According to r2SCAN+U, BaBi2O4 (space group C2/c) has a net moment per formula unit of 0.00 μB.
At the DFT (r2SCAN) level, Li7AlO2(PO4)2 (space group #4) shows a magnetic moment of 0.00 μB per formula unit.
At the DFT (r2SCAN) level, Co2Pt2Ni3 (space group #160) (remark: another spin order may be lower) shows a total magnetic moment of 6.52 μB per formula unit.
According to PBEsol+SOC, Li2CrInO4 (space group C2/m) has a net moment per formula unit of 0.00 μB.
At the DFT (r2SCAN) level, Mo15N16 (space group #8) shows a total spin moment of 0.00 μB per formula unit.
According to DFT (PBEsol), HfTi2VSe8 (space group #47) (remark: another spin order may be lower) has a total magnetic moment of 1.04 μB per formula unit.
According to DFT (r2SCAN), RhNi6Ag (space group P4/mmm) (remark: another spin order may be lower) has a net magnetic moment of 5.26 μB per formula unit.
At the HSE06+D3 level, monoclinic bismuth manganese trioxide (space group #15) shows a net magnetic moment per f.u. of 4.0 μ_B.